compound, space group, case, theory, remark, result
tau-AlMn, -, +0.5% uniaxial strain along [100], HISS, doubtful, E(ε) − E(0) 0.224 meV/atom; uniaxial tensile stress (negative in compression) 0.862 GPa
Y2TeSeF2, #12, "+1% biaxial strain in the (010) plane, other dimensions held", MACE-MPA-0 (machine-learned potential), -, E(ε) − E(0) 2.029 meV/atom; mean in-plane stress σ∥ (positive = tensile) 1.344 GPa
alpha-quartz GeO2, -, +1.6% uniaxial strain along [1-100], PBEsol, -, E(ε) − E(0) 0.479 meV/atom; uniaxial tensile stress (negative in compression) 0.702 GPa
zinc-blende GaN, F-43m, "-3% biaxial strain in the (110) plane, other dimensions held", PBEsol+D3(BJ), -, E(ε) − E(0) 36.05 meV/atom; mean in-plane stress σ∥ (positive = tensile) -16.89 GPa
SnSr2O4, #64, -1% biaxial strain in the (100) plane, mBEEF, -, E(ε) − E(0) 2.196 meV/atom; mean in-plane stress σ∥ (positive = tensile) -2.424 GPa
AlInCl6, #5, +1% biaxial strain in the (001) plane, r2SCAN+D3(BJ), -, E(ε) − E(0) 1.181 meV/atom; mean in-plane stress σ∥ (positive = tensile) 0.762 GPa
PdCo4Sc5, #123, "-3% biaxial strain in the (001) plane, other dimensions held", MACE-MPA-0 (machine-learned potential), -, E(ε) − E(0) 26.61 meV/atom; mean in-plane stress σ∥ (positive = tensile) -9.639 GPa
MgO, Fm-3m, +3% shear strain between [001] and [110], PBEsol+D3(BJ), -, E(ε) − E(0) 4.171 meV/atom; tangential stress 4.420 GPa
LuNaS2, #166, -3% biaxial strain in the (0001) plane, rev-vdW-DF2, -, E(ε) − E(0) 17.07 meV/atom; mean in-plane stress σ∥ (positive = tensile) -4.204 GPa
ZnAg2SiSSe3, #8, -1.6% biaxial strain in the (100) plane, r2SCAN, -, E(ε) − E(0) 3.494 meV/atom; mean in-plane stress σ∥ (positive = tensile) -1.476 GPa
RuUB4, #65, +2% uniaxial strain along [001], MACE-MPA-0 (machine-learned potential), -, E(ε) − E(0) 4.505 meV/atom; uniaxial tensile stress (negative in compression) 7.582 GPa
tiemannite (HgSe), -, -1% uniaxial strain along [111], PBEsol+D3(BJ), -, E(ε) − E(0) 0.495 meV/atom; uniaxial tensile stress (negative in compression) -0.535 GPa
Cs2AgBiCl6 double perovskite, Fm-3m, "-2.4% biaxial strain in the (001) plane, other dimensions held", r2SCAN, -, E(ε) − E(0) 8.385 meV/atom; mean in-plane stress σ∥ (positive = tensile) -1.929 GPa
Cu3PS4, Pmn21, "-1.5% biaxial strain in the (010) plane, other dimensions held", PBEsol, -, E(ε) − E(0) 5.397 meV/atom; mean in-plane stress σ∥ (positive = tensile) -3.562 GPa
NaRbS, #129, "+1% uniaxial strain along [001], other dimensions held", PET-MAD-S 1.6 (machine-learned potential), -, E(ε) − E(0) 0.309 meV/atom; uniaxial tensile stress (negative in compression) 0.351 GPa
In8As7Sb, #115, +3.6% biaxial strain in the (001) plane, HSE06, "doubtful: the k-mesh, or the interpolation on it, may be too coarse", E(ε) − E(0) 18.78 meV/atom; mean in-plane stress σ∥ (positive = tensile) 2.493 GPa
UNi5, F-43m, +1.5% biaxial strain in the (111) plane, PBEsol, -, E(ε) − E(0) 5.912 meV/atom; mean in-plane stress σ∥ (positive = tensile) 4.992 GPa
FeGe2, I4/mcm, "-2.4% uniaxial strain along [001], other dimensions held", PET-OMat-S (machine-learned potential), -, E(ε) − E(0) 7.341 meV/atom; uniaxial tensile stress (negative in compression) -6.763 GPa
AuCuF6, R-3, +3% shear strain between [0001] and [11-20], r2SCAN+SOC, -, E(ε) − E(0) 1.150 meV/atom; tangential stress 0.882 GPa
omega-Nb, P6/mmm, "+3% uniaxial strain along [1-100], other dimensions held", GFN1-xTB (tight binding), -, E(ε) − E(0) 5.461 meV/atom; uniaxial tensile stress (negative in compression) 2.231 GPa
Sn4Ge3Si3, #44, -3% biaxial strain in the (001) plane, GFN1-xTB (tight binding), -, E(ε) − E(0) 12.11 meV/atom; mean in-plane stress σ∥ (positive = tensile) -2.319 GPa
PdSc2Sb3, #115, +1.5% biaxial strain in the (001) plane, SCAN+rVV10, doubtful, E(ε) − E(0) 4.542 meV/atom
SnSe, #156, "+2.4% biaxial strain in the (0001) plane, other dimensions held", rVV10, doubtful: it relaxed to a cell whose proportions differ from the given one's by over 8%, E(ε) − E(0) 6.228 meV/atom; mean in-plane stress σ∥ (positive = tensile) 1.390 GPa
B5PAs3Sb, #160, -0.5% biaxial strain in the (0001) plane, MACE-MPA-0 (machine-learned potential), -, E(ε) − E(0) 0.672 meV/atom; mean in-plane stress σ∥ (positive = tensile) -1.470 GPa